Computed values

| crystal | space group | method | remark | result |
|---|---|---|---|---|
| LiMgNaS$_{2}$ | No. 156 | DFT-PBEsol | doubtful | lowest optical phonon at the zone centre (negative if imaginary) 127.4 cm⁻¹ |
| AlLaLi$_{2}$O$_{4}$ | No. 121 | r²SCAN+D3(BJ)-ATM | - | lowest optical phonon at the zone centre (negative if imaginary) 185.2 cm⁻¹; mean electronic relative permittivity 3.543; long-wavelength refractive index (mean over directions) 1.882; birefringence (extraordinary less ordinary index) 0.039 |